DFT results

Within r²SCAN, Y$_4$N$_2$SeS$_2$ (space group C2/m) is found to have an elastic constant (C11) of 138 GPa, an elastic constant (C12) of 57.8 GPa, an elastic constant (C13) of 47.6 GPa, an elastic constant (C22) of 168 GPa, an elastic constant (C23) of 41.8 GPa and an elastic constant (C33) of 138 GPa.
Ba$_3$Mn$_2$S$_7$ (space group I4/mmm) was studied in r²SCAN, where its elastic constant (C11) equals 92.0 GPa, its elastic constant (C12) equals 33.3 GPa, its elastic constant (C13) equals 37.9 GPa, its elastic constant (C33) equals 96.3 GPa, its elastic constant (C44) equals 18.1 GPa and its elastic constant (C66) equals 26.5 GPa.